First-principles data

TiMoC2 (10-11) (R-3m), terminated by a half-occupied layer of Ti, with C beneath by DFT-r2SCAN => outer atoms move out from slab middle (Ti) -0.15 Å
Tl2TiO3 (101) (Pnma), Tl-terminated, with Tl and O beneath by DFT-r2SCAN => outer atoms move out from slab middle (Tl) 0.02 Å